According to r²SCAN+rVV10, Bi1 I1 Mg1 O2 in P4mm has a total magnetic moment of 0.00 μB per formula unit.
According to r2SCAN, Ta3SnC2 in P63/mmc has a net moment of 0.00 μB/formula unit.
At the HSE06 level, Hf1 Li4 O6 Zr1 in C2 shows a magnetic moment of 0.00 μB/formula unit.
At the r2SCAN level, Cu2 Tb2 Te1 in P-6m2 (remark: 4f moments left out) shows a total magnetic moment of 0.00 μB per formula unit.
According to r²SCAN+rVV10, PdTa2O6 in Immm has a total magnetic moment of 0.00 μB per formula unit.
At the PBE level, magnesium molybdate in F-43m shows a total magnetic moment per formula unit of 0.00 μB.
At the r²SCAN+U level, FeO in I4/mmm shows a magnetic moment per formula unit of 0.00 μB.
According to r2SCAN, lutetium oxide hydroxide in Pmn2<sub>1</sub> has a total magnetization per formula unit of 0.00 Bohr magnetons.